Simulation summary

At the revPBE+D3 level, spherocobaltite (CCoO3) (remark: D3 may have made this false) shows a μ_spin(Co) of 2.49 μB.